DFT results

When intermetallic Sr2Rh3CuBi4 (P-4m2) is calculated with r2SCAN+rVV10, the electric field gradient V_zz at Sr is -1.26 ×10²¹ V/m², the EFG asymmetry parameter η at the Sr site is 0.64, the Sr quadrupolar coupling constant C_Q (absolute value) is 9.32 MHz, the highest ν_NQR(Sr) is 1.50 MHz, the electric field gradient V_zz at Cu is 0.51 ×10²¹ V/m² and the EFG asymmetry parameter η at the Cu site is 0.00.

We ran r2SCAN meta-GGA on Ca4AsPO (I4mm) (at 300 K) and found that its κ_L ∥ a (within one 100 nm grain) is 1.8 W/(m·K), its κ_L ∥ b (within one 100 nm grain) is 1.8 W/(m·K) and its κ_L along c in a single 100 nm grain is 1.2 W/(m·K).